Computed values

- Ca3Al2Cr3O12 (Ia-3d): r²SCANh conventional cell volume 1789 Å³, number of formula units Z 8, volume per atom 11.18 Å³